Calculations on triclinic C₈H₁₂NNaO₁₀ in P1̄ with r2SCAN+rVV10 yield a modulus of rigidity (G) of 7.8 GPa, an elastic modulus of 20.8 GPa, a lateral contraction ratio ν of 0.34, a calculated density of 1.70 g/cm^3, a bulk modulus of elasticity of 20.4 GPa and a universal elastic anisotropy index of 1.5.

With r2SCAN+rVV10, we obtain for tetragonal Pd₃Cu₆Te₅ in I4/mmm a modulus of rigidity (G) of 25 GPa and an elastic modulus of 69 GPa.

With r2SCAN+U, we obtain for monoclinic IrFeNa₂O₆ in P2₁/c a modulus of rigidity (G) of 73 GPa and an elastic modulus of 185 GPa.

Calculations on monoclinic Sc₄SbSe₂S in P2/m with r²SCAN yield a modulus of rigidity (G) of 49.7 GPa, an elastic modulus of 125 GPa, a lateral contraction ratio ν of 0.25, a calculated density of 4.86 g/cm^3, a bulk modulus of elasticity of 84.4 GPa and a universal elastic anisotropy index of 0.91.

With r²SCAN, we obtain for tetragonal Mn₂DySi₂ in I4/mmm a modulus of rigidity (G) of 90.1 GPa, an elastic modulus of 220 GPa, a lateral contraction ratio ν of 0.22, a calculated density of 6.94 g/cm^3, a bulk modulus of elasticity of 130 GPa and a universal elastic anisotropy index of 0.46.

With r²SCAN, we obtain for rhombohedral SrSi₂S₅ in R3̄c a modulus of rigidity (G) of 19 GPa and an elastic modulus of 48 GPa.

With r²SCAN, we obtain for tetragonal Zn₂Ir₂NiCoTa₂ in P4̄m2 a modulus of rigidity (G) of 60.0 GPa, an elastic modulus of 166 GPa, a lateral contraction ratio ν of 0.38, a calculated density of 14.6 g/cm^3, a bulk modulus of elasticity of 232 GPa and a universal elastic anisotropy index of 4.4.

Calculations on orthorhombic Pt₃Sm₂Ge₅ in Ibam with r²SCAN yield a modulus of rigidity (G) of 44 GPa.

With r²SCAN, we obtain for rhombohedral Ti₁₂Zr₆O in R3̄m a modulus of rigidity (G) of 43.7 GPa, an elastic modulus of 116 GPa, a lateral contraction ratio ν of 0.33, a calculated density of 5.37 g/cm^3, a bulk modulus of elasticity of 111 GPa and a universal elastic anisotropy index of 0.05.

Calculations on orthorhombic NiLaC₂ in Amm2 with r²SCAN yield a modulus of rigidity (G) of 83 GPa and an elastic modulus of 207 GPa.

With r²SCAN, we obtain for cubic AlAu₇ in Fm3̄m a modulus of rigidity (G) of 20.3 GPa, an elastic modulus of 58.3 GPa, a lateral contraction ratio ν of 0.44, a calculated density of 16.9 g/cm^3, a bulk modulus of elasticity of 153 GPa and a universal elastic anisotropy index of 0.66.

Calculations on tetragonal InCu₃S₄ in I4̄2m with r²SCAN yield a modulus of rigidity (G) of 21.7 GPa, an elastic modulus of 59.9 GPa, a lateral contraction ratio ν of 0.38, a calculated density of 4.70 g/cm^3, a bulk modulus of elasticity of 82.2 GPa and a universal elastic anisotropy index of 1.6.

With r²SCAN, we obtain for CeRh3 in Pm-3m a modulus of rigidity (G) of 75.7 GPa, an elastic modulus of 200 GPa, a lateral contraction ratio ν of 0.32, a calculated density of 11.4 g/cm^3, a bulk modulus of elasticity of 186 GPa and a universal elastic anisotropy index of 0.09.

Calculations on tetragonal Pd₂MgY₃ in P4/mmm with r²SCAN yield a modulus of rigidity (G) of 22.7 GPa, an elastic modulus of 60.5 GPa, a lateral contraction ratio ν of 0.33, a calculated density of 5.91 g/cm^3, a bulk modulus of elasticity of 53.8 GPa and a universal elastic anisotropy index of 2.2.

Calculations on monoclinic Ta₄Cu₂O₁₁ in P2₁/c with r2SCAN+U yield a modulus of rigidity (G) of 49 GPa and an elastic modulus of 135 GPa.

Calculations on trigonal Ga₂AuCuHf₂ in P3m1 with r²SCAN yield a modulus of rigidity (G) of 77.0 GPa, an elastic modulus of 196 GPa, a lateral contraction ratio ν of 0.27, a calculated density of 12.2 g/cm^3, a bulk modulus of elasticity of 139 GPa and a universal elastic anisotropy index of 0.22.

With r²SCAN, we obtain for orthorhombic Au₃PtCa₄ in Pmm2 a modulus of rigidity (G) of 23.9 GPa, an elastic modulus of 62.8 GPa, a lateral contraction ratio ν of 0.32, a calculated density of 7.99 g/cm^3, a bulk modulus of elasticity of 55.8 GPa and a universal elastic anisotropy index of 0.40.

Calculations on cubic CoRbCs₂H₆ in Fm3̄m with r²SCAN yield a modulus of rigidity (G) of 14.4 GPa, an elastic modulus of 36.0 GPa, a lateral contraction ratio ν of 0.25, a calculated density of 4.10 g/cm^3, a bulk modulus of elasticity of 24.1 GPa and a universal elastic anisotropy index of 0.05.

Calculations on Gd6C3Cl5 in C2/m with r²SCAN yield a modulus of rigidity (G) of 33.4 GPa, an elastic modulus of 82.4 GPa, a lateral contraction ratio ν of 0.23, a calculated density of 6.20 g/cm^3, a bulk modulus of elasticity of 47.6 GPa and a universal elastic anisotropy index of 1.5.

Calculations on CaSeO4 in I41/a with r²SCAN yield a modulus of rigidity (G) of 43 GPa and an elastic modulus of 111 GPa.

With r²SCAN, we obtain for tetragonal Pd₉TaTi₆ in P4/nmm a modulus of rigidity (G) of 52 GPa and an elastic modulus of 143 GPa.

With r2SCAN+rVV10, we obtain for hexagonal MnLa₆Sb₂ in P6̄2m a modulus of rigidity (G) of 22.8 GPa, an elastic modulus of 57.9 GPa, a lateral contraction ratio ν of 0.27, a calculated density of 6.39 g/cm^3, a bulk modulus of elasticity of 42.3 GPa and a universal elastic anisotropy index of 0.19.

Calculations on AlTa₃C₂ MAX phase with r²SCAN yield a modulus of rigidity (G) of 171 GPa and an elastic modulus of 413 GPa.

Calculations on triclinic C₁₂H₁₀Cl₂N₂O₄Pd in P1̄ with r2SCAN+rVV10 yield a modulus of rigidity (G) of 9.7 GPa, an elastic modulus of 24.8 GPa, a lateral contraction ratio ν of 0.28, a calculated density of 2.14 g/cm^3, a bulk modulus of elasticity of 12.0 GPa and a universal elastic anisotropy index of 33.